First-principles data

## Sc₃YO₆ [#11], (101̄) slab, terminated by 2 O, with Y beneath, from the bulk band edges
DFT (r2SCAN) results
surface electron affinity: 2.05 eV

## VHgO₃ [#2], isolated sheet, thickness 1 layer
HSE06+D3(BJ) results
surface electron affinity: 4.90 eV

## GaInAg₂Se₄ [#82], (101) slab, Ag-terminated, with Se and Ag beneath, from the bulk band edges
hybrid DFT (HSE06) results
surface electron affinity: 4.64 eV

## Rb2U2O7 [P21/c], (010) surface, ending in 2 O over RbUO, from the bulk band edges
DFT (r2SCAN) results
surface electron affinity: 2.33 eV

## NiLa₂BaO₅ [#71], (010) slab, terminated by 2 O, with BaLa₂NiO beneath, from the bulk band edges
r2SCAN+U results
surface electron affinity: 2.58 eV

## ZnLi₂SiS₄ [#82], (100) slab, 11.1 Å thick film
r2SCAN+D4 results
surface electron affinity: 3.23 eV

## HfCa₂O₄ [#55], (010) slab, O-terminated, with Ca beneath, from the bulk band edges
DFT (r2SCAN) results
surface electron affinity: 0.62 eV

## Pt₃Zr₂Se₁₀ [#12], isolated sheet, thickness 1 layer
SG4 results
surface electron affinity: 4.49 eV